## CaLaFeSnO$_6$ (space group Pc)
r2SCAN+U results
magnetic transition temperature (MFA): 43 K
Curie–Weiss temperature: -113 K

## VZnSn$_4$ (space group P4/mcc)
r2SCAN results
remark: The state that began with all its spins parallel has lost its moments, and lies 40 meV per spin above this order in r2SCAN, which is far less than parallel spins do in the model. So its spins don't follow the model, and none of these values can be relied on
magnetic transition temperature (MFA): 1070 K
Curie–Weiss temperature: -1020 K
bandwidth of spin-wave excitations: 379 meV

## CsVOF$_3$ (space group Pbam)
r2SCAN+U results
magnetic transition temperature (MFA): 30 K
Curie–Weiss temperature: -27 K
bandwidth of spin-wave excitations: 17 meV
largest spin-wave velocity: 8.7 km s⁻¹

## Mn$_2$PaF$_{11}$ (space group C2/c)
r2SCAN+U results
magnetic transition temperature (MFA): 32 K
Curie–Weiss temperature: -32 K
bandwidth of spin-wave excitations: 1.6 meV
largest spin-wave velocity: 0.53 km s⁻¹

## KMgMnBr$_6$ (space group P$\bar{3}$1c)
r2SCAN results
magnetic transition temperature (MFA): 87 K
Curie–Weiss temperature: 87 K
bandwidth of spin-wave excitations: 17 meV

## CaRh$_3$C (space group Pm$\bar{3}$m)
r2SCAN results
magnetic transition temperature (MFA): 43 K
Curie–Weiss temperature: 43 K
bandwidth of spin-wave excitations: 250 meV

## GdIBr (space group Pm)
r2SCAN+rVV10 results
magnetic transition temperature (MFA): 781 K
Curie–Weiss temperature: 772 K
bandwidth of spin-wave excitations: 90 meV

## Ba$_2$InTiSe$_5$ (space group Cmc2$_1$)
r2SCAN+rVV10 results
magnetic transition temperature (MFA): 95 K
bandwidth of spin-wave excitations: 97 meV

## V$_3$Te$_4$Se$_2$ (space group C2/m)
r2SCAN results
magnetic transition temperature (MFA): 750 K
Curie–Weiss temperature: 744 K